DFT results

Task: estimate the r2SCAN meta-GGA result for hexagonal LaCo2Al9 (space group P6/mmm).
Answer: cell volume 204.6 Å³ and number of formula units Z 1